Computed values

At the vdW-DF3-opt2 level, D019 Al$_{3}$Ti shows a D(E) averaged from about 0.2 eV below to about 0.2 eV above E$_{F}$ of 0.612 states/eV per atom.
At the PBEsol level, ordered GeS$_{0.25}$Te$_{0.75}$ in #160 shows an isotropic shear modulus μ (Hill approximation) of 29.57 GPa, an aggregate Young's modulus Y (VRH) of 72.84 GPa, an elastic stiffness coefficient c$_{11}$ of 93.75 GPa, an elastic stiffness coefficient c$_{12}$ of 22.23 GPa, an elastic stiffness coefficient c$_{13}$ of 32.94 GPa and an elastic stiffness coefficient c$_{33}$ of 53.10 GPa.
According to PBEsol, Ca2TaO4 in I4/mmm (at 2 GPa) has a lowest zone-center optical phonon frequency (negative if imaginary) of -50.28 cm⁻¹.
According to r2SCAN, Li2AgP2O7 in C2/c has a zz component of the P electric-field-gradient tensor in its principal axis system of 5.83 ×10²¹ V/m² and an EFG asymmetry parameter η at the P site of 0.49.
At the PET-OMAD-S (machine-learned potential) level, SbSeTe in #12 shows a volume per atom of 28.3 Å^3/atom.
At the DD-RSH-CAM level, a vacant Bi site in Ba$_{2}$BiLaO$_{6}$ in #12 shows a (2+/3+) defect level above the top of the valence band of 1.19 eV, a (2+/3+) defect level below the bottom of the conduction band of 3.44 eV, a (3−/−) defect level above the top of the valence band of 3.07 eV, a (3−/−) defect level below the bottom of the conduction band of 1.56 eV, a (5−/3−) defect level above the top of the valence band of 3.24 eV and a (5−/3−) defect level below the bottom of the conduction band of 1.39 eV.
At the r2SCAN level, Au$_{2}$CaIn in #225 shows a Ca-3d N(E$_{F}$) per eV per Ca atom of 0.31, an Au-5d N(E$_{F}$) per eV per Au atom of 0.068, an In-5s N(E$_{F}$) per eV per In atom of 0.080 and an In-5p N(E$_{F}$) per eV per In atom of 0.61.
According to r2SCAN + spin-orbit coupling, n-type carriers in AuBa$_{2}$N in #166 (remark: The undoped crystal's own electrons and holes change the coefficient by 10 μV/K or more up to 10¹⁸ per cm³ at 600 K and up to 10¹⁹ at 900 K, and the second set's often at heavier doping and lower temperature too. Those values hang on the gap, and on giving electrons and holes the same relaxation time. r2SCAN usually makes a gap too narrow. HSE06 gives these bands a gap of 0.93 eV) has a S (900 K, doping 1e+18 cm⁻³) of -215 μV/K, a S (900 K, doping 1e+19 cm⁻³) of -334 μV/K, a S (900 K, doping 1e+20 cm⁻³) of -210 μV/K and a S (900 K, doping 1e+21 cm⁻³) of -83 μV/K.
At the r2SCAN with HSE06 band edges level, a vacant Ge site in ordered Ge$_{0.25}$Si$_{0.75}$ in #115 (in the growth environment that most promotes this defect) shows a formation energy for E$_{F}$ in the middle of the band gap of 3.78 eV.
At the r2SCAN level, H$_{2}$LiO$_{3}$P in #33 shows a hole Fröhlich parameter α$_{h}$ of 11.6 and a mean LO phonon frequency ω$_{LO}$ of 77 meV.
According to r2SCAN, Au$_{3}$Ca$_{2}$Sn$_{4}$Zn in #115 has a mean imaginary dielectric constant ε₂ due to interband transitions at wavelengths of 800 to 2500 nm of 27.
At the vdW-DF3-opt2 level, CaCdSi in #194 shows a lowest zone-center optical phonon frequency (negative if imaginary) of -112.2 cm⁻¹.